Calculated properties

The H interstitial in PtS2 (#166) (in the growth limit that most favours this defect) was studied in r²SCAN+rVV10 with HSE06 band edges, where its formation energy with the Fermi level at midgap equals 1.27 eV.